Computed values

Compound & Symmetry & System & Method & Distance from magnesium to the furthest atom in its first coordination sphere [Å] & out-of-plane strain ε$_⊥$ for the (001) orientation [%] \\
\hline
Ca1 Cd1 Mg2 O4 & Cmmm & +3% (001) biaxial strain & DFT-r2SCAN & 2.337 & -1.749 \\